r²SCAN+rVV10 run on NiAs-type manganese telluride, T/K = 300 finished: lattice thermal conductivity = 2.2 W/mK, kL (no isotope scattering) = 2.2 W/mK, lattice thermal conductivity at a crystallite size of 100 nm = 1.8 W/mK, lattice thermal diffusivity = 1.3 mm²/s, constant-volume heat capacity = 1.68 MJ/(m³ K), heat-capacity-weighted relative anharmonic linewidth (% of phonon frequency) = 4.1; vs experiment: thermal conductivity = 0.013 W/(cm K) (298 K, stoichiometric)
r²SCAN+rVV10 run on potassium tetrabromoplatinate(II) (K2PtBr4) in P4/mmm, T/K = 300 finished: κ_lat (a axis) = 0.70 W/mK, LTC along the b-axis = 0.70 W/mK, κ_lat (c axis) = 0.59 W/mK
r²SCAN run on PdAlCrO6 in P42nm, T/K = 600 finished: κ_lat (a axis) = 10 W/mK, LTC along the b-axis = 10 W/mK, κ_lat (c axis) = 14 W/mK
r²SCAN+U run on barium nickel vanadate (BaNi2V2O8) in R-3, T/K = 300 finished: κ_lat (a axis) = 4.4 W/mK, LTC along the b-axis = 4.4 W/mK, κ_lat (c axis) = 2.0 W/mK
r²SCAN+rVV10 run on EuPSe3 in P21/c, at 600 K finished: lattice thermal conductivity = 0.64 W/mK, kL (no isotope scattering) = 0.64 W/mK, lattice thermal conductivity at a crystallite size of 100 nm = 0.55 W/mK, lattice thermal diffusivity = 0.41 mm²/s, constant-volume heat capacity = 1.57 MJ/(m³ K), heat-capacity-weighted relative anharmonic linewidth (% of phonon frequency) = 4.5
r²SCAN run on Cu2HgSiSe4 in Pmn21, at 300 K finished: κ_lat (a axis) = 1.3 W/mK, LTC along the b-axis = 1.1 W/mK, κ_lat (c axis) = 0.97 W/mK
r²SCAN+U run on SrMn(PO4)2 in P-3, T/K = 600 finished: κ_lat (a axis) = 2.0 W/mK, LTC along the b-axis = 2.0 W/mK, κ_lat (c axis) = 1.2 W/mK
r²SCAN+rVV10 run on Ba6Te5S in C2/m, T/K = 600 finished: κ_lat (a axis) = 1.7 W/mK, LTC along the b-axis = 1.5 W/mK, κ_lat (c axis) = 1.7 W/mK
r²SCAN run on indium phosphate (InPO4) in Pnma, T/K = 600 finished: κ_lat (a axis) = 2.4 W/mK, LTC along the b-axis = 2.2 W/mK, κ_lat (c axis) = 1.9 W/mK
r²SCAN run on delafossite YCuO2 in R-3m, at 300 K finished: lattice thermal conductivity = 20 W/mK, kL (no isotope scattering) = 21 W/mK, lattice thermal conductivity at a crystallite size of 100 nm = 9.8 W/mK, lattice thermal diffusivity = 9.3 mm²/s, constant-volume heat capacity = 2.20 MJ/(m³ K), heat-capacity-weighted relative anharmonic linewidth (% of phonon frequency) = 1.8
r²SCAN run on Sm3SbO3 in C2/m, T/K = 600 finished: lattice thermal conductivity = 1.4 W/mK, kL (no isotope scattering) = 1.4 W/mK, lattice thermal conductivity at a crystallite size of 100 nm = 1.2 W/mK, lattice thermal diffusivity = 0.72 mm²/s, constant-volume heat capacity = 2.00 MJ/(m³ K), heat-capacity-weighted relative anharmonic linewidth (% of phonon frequency) = 6.7
r²SCAN+U run on Co5AlO8 in R-3m, T/K = 300 finished: lattice thermal conductivity = 54 W/mK, kL (no isotope scattering) = 54 W/mK, lattice thermal conductivity at a crystallite size of 100 nm = 22 W/mK, lattice thermal diffusivity = 18 mm²/s, constant-volume heat capacity = 3.02 MJ/(m³ K), heat-capacity-weighted relative anharmonic linewidth (% of phonon frequency) = 0.42